Calculated properties

formula, symmetry, method, result
Sr2BiGaSe5, Cmc21, r²SCAN+rVV10 shifted to the HSE06 gap, computed optical absorption onset relative to Eg 0.44 eV; photon energy at which the direct absorption coefficient reaches 10 μm⁻¹ 3.07 eV; direct-transition absorption coefficient α(589 nm) 0.77 per μm; η_max of an ideal 0.5 μm thick solar cell (direct transitions only) 16.0 %
Bi2MoO6, Cmce, r²SCAN shifted to the HSE06 gap, computed optical absorption onset relative to Eg 0.31 eV; photon energy at which the direct absorption coefficient reaches 10 μm⁻¹ 3.09 eV; direct-transition absorption coefficient α(589 nm) 2.4 per μm; η_max of an ideal 0.5 μm thick solar cell (direct transitions only) 21.2 %
Sr2Fe2(PO4)3F2, P-1, r²SCAN+U shifted to the HSE06 gap, computed optical absorption onset relative to Eg 0.02 eV; photon energy at which the direct absorption coefficient reaches 10 μm⁻¹ 0.79 eV; η_max of an ideal 0.5 μm thick solar cell (direct transitions only) 23.6 %
Sr2CaAl2As4, C2/m, r²SCAN+rVV10 shifted to the HSE06 gap, computed optical absorption onset relative to Eg 0.55 eV; photon energy at which the direct absorption coefficient reaches 10 μm⁻¹ 2.26 eV; direct-transition absorption coefficient α(589 nm) 3.3 per μm; η_max of an ideal 0.5 μm thick solar cell (direct transitions only) 16.4 %
CsLi2AcSb2, P-3m1, r²SCAN+rVV10 shifted to the HSE06 gap, computed optical absorption onset relative to Eg 0.51 eV; photon energy at which the direct absorption coefficient reaches 10 μm⁻¹ 1.97 eV; direct-transition absorption coefficient α(589 nm) 22 per μm; η_max of an ideal 0.5 μm thick solar cell (direct transitions only) 18.2 %
AuInS2, P63/mmc, r²SCAN shifted to the HSE06 gap, computed optical absorption onset relative to Eg 0.91 eV; photon energy at which the direct absorption coefficient reaches 10 μm⁻¹ 3.32 eV; direct-transition absorption coefficient α(589 nm) 0.042 per μm; η_max of an ideal 0.5 μm thick solar cell (direct transitions only) 8.1 %
AgMnF6, P-1, r²SCAN+U shifted to the HSE06 gap, computed optical absorption onset relative to Eg 0.18 eV; photon energy at which the direct absorption coefficient reaches 10 μm⁻¹ 4.00 eV; direct-transition absorption coefficient α(589 nm) 0.00 per μm; η_max of an ideal 0.5 μm thick solar cell (direct transitions only) 8.7 %
K2MgCdSb2, P-4m2, r²SCAN+rVV10 shifted to the HSE06 gap, computed optical absorption onset relative to Eg 0.16 eV; photon energy at which the direct absorption coefficient reaches 10 μm⁻¹ 2.54 eV; direct-transition absorption coefficient α(589 nm) 4.3 per μm; η_max of an ideal 0.5 μm thick solar cell (direct transitions only) 25.8 %
In5GaS7, P21/m, r²SCAN shifted to the HSE06 gap, computed optical absorption onset relative to Eg 0.61 eV; photon energy at which the direct absorption coefficient reaches 10 μm⁻¹ 2.80 eV; direct-transition absorption coefficient α(589 nm) 1.2 per μm; η_max of an ideal 0.5 μm thick solar cell (direct transitions only) 16.6 %
NaYCd2O4, I4/mmm, r²SCAN shifted to the HSE06 gap, computed optical absorption onset relative to Eg 0.99 eV; photon energy at which the direct absorption coefficient reaches 10 μm⁻¹ 4.17 eV; direct-transition absorption coefficient α(589 nm) 0.00 per μm; η_max of an ideal 0.5 μm thick solar cell (direct transitions only) 3.2 %
InP, P42/mnm, r²SCAN+rVV10 shifted to the HSE06 gap, computed optical absorption onset relative to Eg 0.06 eV; photon energy at which the direct absorption coefficient reaches 10 μm⁻¹ 2.83 eV; direct-transition absorption coefficient α(589 nm) 4.4 per μm; η_max of an ideal 0.5 μm thick solar cell (direct transitions only) 28.6 %
LiAgNpO5, C2/c, r²SCAN shifted to the HSE06 gap, computed optical absorption onset relative to Eg 0.03 eV; photon energy at which the direct absorption coefficient reaches 10 μm⁻¹ 1.77 eV; η_max of an ideal 0.5 μm thick solar cell (direct transitions only) 31.3 %
C11H11NO3S2, P-1, r²SCAN+rVV10 shifted to the HSE06 gap, computed optical absorption onset relative to Eg 0.00 eV; photon energy at which the direct absorption coefficient reaches 10 μm⁻¹ 2.59 eV; direct-transition absorption coefficient α(589 nm) 0.00 per μm; η_max of an ideal 0.5 μm thick solar cell (direct transitions only) 10.9 %
LaBeThN3, P21/m, r²SCAN shifted to the HSE06 gap, computed optical absorption onset relative to Eg 0.66 eV; photon energy at which the direct absorption coefficient reaches 10 μm⁻¹ 3.17 eV; direct-transition absorption coefficient α(589 nm) 2.5 per μm; η_max of an ideal 0.5 μm thick solar cell (direct transitions only) 16.3 %
K3NaU3S8, R-3m, r²SCAN+rVV10 shifted to the HSE06 gap, computed optical absorption onset relative to Eg 0.13 eV; photon energy at which the direct absorption coefficient reaches 10 μm⁻¹ 2.54 eV; direct-transition absorption coefficient α(589 nm) 0.00 per μm; η_max of an ideal 0.5 μm thick solar cell (direct transitions only) 12.1 %
NaEuCl4, P2/c, r²SCAN+rVV10 shifted to the HSE06 gap, computed optical absorption onset relative to Eg 0.11 eV; photon energy at which the direct absorption coefficient reaches 10 μm⁻¹ 2.21 eV; direct-transition absorption coefficient α(589 nm) 2.8 per μm; η_max of an ideal 0.5 μm thick solar cell (direct transitions only) 20.9 %